Calculated properties

Cu16Cd7NiSn8S32 (Fmm2, #42)
functional: r2SCANh
unit-cell volume: 5366 Å³
number of atoms in the cell: 256
volume per atom: 20.96 Å³

GeTiO4 (Pmmm, #47)
functional: r²SCAN
unit-cell volume (12 atoms): 118.6 Å³

wulfenite (lead molybdate)
functional: PET-OMat-S (machine-learned potential)
unit-cell volume (24 atoms): 372.3 Å³

rubidium protactinium uranium oxide Rb3PaU2O9 (P-3m1, #164)
functional: r²SCAN
unit-cell volume (Z = 1): 246.6 Å³

CsCl-type cesium hydride
functional: LDA
unit-cell volume: 48.87 Å³
number of atoms in the cell: 2

lead(II) fluoride (Fddd, #70)
functional: GGA-PBE
unit-cell volume (Z = 8): 397.9 Å³

cobalt aluminide (P213, #198)
functional: PET-OMat-S (machine-learned potential)
unit-cell volume: 96.98 Å³
number of formula units Z: 4

Y2ScInGa2N6 (Cm)
functional: r²SCAN
unit-cell volume (24 atoms): 294.1 Å³
volume per atom: 12.26 Å³

Cd2SSe (P-4m2, #115)
functional: Stillinger-Weber (force field)
unit-cell volume (4 atoms): 104.9 Å³

strontium calcium cobalt sulfide Sr2CaCoS6 (P21/c, #14)
functional: GGA-PBEsol
unit-cell volume (Z = 2): 420.4 Å³

hafnium iridium bismuth antimonide Hf4Ir4Bi3Sb (P-43m, #215)
functional: r2SCAN-L
unit-cell volume: 263.2 Å³
number of atoms in the cell: 12

K2Pd2PaS4 (C2/m)
functional: r²SCAN
unit-cell volume: 413.1 Å³
number of formula units Z: 2

MnHgTe2 (R3m)
functional: PET-OMat-S (machine-learned potential)
remark: not the ground state
unit-cell volume (hexagonal axes, 12 atoms): 410.4 Å³

magnesium cadmium selenide MgCdSe2 (Pmn21, #31)
functional: r2SCAN+rVV10
unit-cell volume: 217.4 Å³
number of formula units Z: 2

hafnium zinc germanide HfZn2Ge (P4/mmm, #123)
functional: GGA-PBE
unit-cell volume (Z = 1): 66.45 Å³

Sb3Se3O (P63/m)
functional: SG4
unit-cell volume: 354.6 Å³
number of formula units Z: 2

Li3PTe4 (I-42m, #121)
functional: PET-OMAD-S (machine-learned potential)
remark: doubtful: it relaxed to a cell whose proportions differ from the given one's by over 8%
unit-cell volume (Z = 2): 456.6 Å³

strontium copper platinum oxide Sr3CuPtO6 (C2/c, #15)
functional: r²SCAN
unit-cell volume (Z = 4): 608.5 Å³
volume per atom: 13.83 Å³

tantalum tungsten molybdenum phosphide Ta2WMoP4 (Pmm2, #25)
functional: GGA-PBEsol
unit-cell volume: 118.8 Å³
number of formula units Z: 1

Sr4Sb2N (I4/mmm, #139)
functional: r²SCAN
unit-cell volume (14 atoms): 439.6 Å³

cesium tetraiodozincate (P21/m, #11)
functional: r2SCAN+rVV10
unit-cell volume: 631.0 Å³
number of atoms in the cell: 14

Cu3AsSe4 (P-43m, #215)
functional: r²SCAN
unit-cell volume: 171.6 Å³
number of atoms in the cell: 8
volume per atom: 21.45 Å³

MoPtSi (Cmmm)
functional: GGA-PBEsol
unit-cell volume (Z = 4): 173.1 Å³

hafnium cobalt telluride Hf6CoTe2 (P-62m, #189)
functional: OFR2
unit-cell volume (9 atoms): 178.9 Å³